Q: What does BEEF-vdW give for VHfSi2O7 (C2, #5)?
A: The unit cell volume (Z = 2) is 263.2 Å³ and the volume per atom is 11.96 Å³.

Task: estimate the MACE-MPA-0 (machine-learned potential) result for CSi7 (Pm, #6).
Answer: unit cell volume (Z = 2) 280.5 Å³

Task: estimate the r2SCAN+U+rVV10 result for CuFeCl6 (P-1).
Answer: cell volume V (Z = 2) 352.0 Å³

Task: estimate the PBE+U result for In3PtGdMg (Pmma, #51).
Answer: unit cell volume 273.4 Å³, number of atoms in the cell 12 and volume per atom 22.78 Å³

Q: What does DFT-LDA give for barium thorium oxide (Pnma, #62)?
A: The unit cell volume (Z = 4) is 347.8 Å³.

Task: estimate the HSE12s result for La4Sc2O9 (Cm).
Answer: unit-cell volume 478.5 Å³, number of atoms in the cell 30 and volume per atom 15.95 Å³

Q: What does GGA-PBEsol give for Ba2CaNBi (P4/mmm)?
A: The unit cell volume (Z = 1) is 151.1 Å³.

Task: estimate the r2SCAN meta-GGA result for Sn2Au9Sr3 (Immm, #71).
Answer: volume of the unit cell 646.0 Å³ and number of atoms in the cell 28

Q: What does DFT-LDA give for Al4B4Sb5As3 (P3m1)?
A: The unit-cell volume (16 atoms) is 335.5 Å³ and the volume per atom is 20.97 Å³.

Task: estimate the GGA-PBEsol result for GaAlTe5 (I-4, #82).
Answer: volume of the conventional unit cell 424.5 Å³, number of atoms in the cell 14 and volume per atom 30.32 Å³

Q: What does DFT-LDA give for SnSi5 (P21/m)?
A: The cell volume V (12 atoms) is 262.4 Å³.

Task: estimate the r2SCAN meta-GGA result for arsenic anhydride (Pnma, #62).
Answer: cell volume V 335.7 Å³ and number of formula units Z 4

Q: What does r2SCAN meta-GGA give for TiYO3Br (C2/m, #12)?
A: The unit cell volume is 378.0 Å³, the number of atoms in the cell is 24 and the volume per atom is 15.75 Å³.

Task: estimate the r2SCAN meta-GGA result for Zn4CdSe4Te (R3m, #160).
Answer: cell volume V (hexagonal axes) 749.1 Å³ and number of formula units Z 3

Q: What does GGA-PBEsol give for Na2Cl3 (R-3c, #167)?
A: The volume of the unit cell (hexagonal axes, Z = 6) is 716.2 Å³.

Task: estimate the GGA-PBEsol result for MgS (P63mc).
Answer: unit cell volume 360.8 Å³, number of atoms in the cell 16 and volume per atom 22.55 Å³

Q: What does PET-MAD-S 1.6+D3(BJ) (machine-learned potential) give for MgAs2P2 (P2_1/c, #14)?
A: The volume of the conventional unit cell (10 atoms) is 210.2 Å³.

Task: estimate the r2SCAN+rVV10 result for Cd2NaKBr6 (R3, #146).
Answer: unit cell volume (hexagonal axes) 900.0 Å³ and number of formula units Z 3

Task: estimate the AM05 result for diplatinum silicide (I4/mmm, #139).
Answer: unit-cell volume 91.26 Å³ and number of atoms in the cell 6

Q: What does GGA-PBEsol give for Y4ZrRh2N (C2/c)?
A: The volume of the conventional unit cell is 666.6 Å³ and the number of atoms in the cell is 32.

Q: What does EAM (force field) give for Al6MoTi (C2/m, #12) (remark: doubtful: it relaxed to a cell whose proportions differ from the given one's by over 8%)?
A: The unit cell volume (16 atoms) is 272.0 Å³.

Task: estimate the WC result for B1 yttrium(III) nitride.
Answer: unit-cell volume (Z = 4) 115.4 Å³ and volume per atom 14.43 Å³

Task: estimate the HSE06 hybrid DFT result for Ge2BiSbSe5 (Cm, #8).
Answer: volume of the conventional unit cell 495.4 Å³ and number of atoms in the cell 18

Q: What does MACE-MPA-0 (machine-learned potential) give for BiNbLi2S6 (R-3, #148) (remark: doubtful: it relaxed to a cell whose proportions differ from the given one's by over 8%)?
A: The volume of the unit cell (hexagonal axes, 30 atoms) is 628.8 Å³.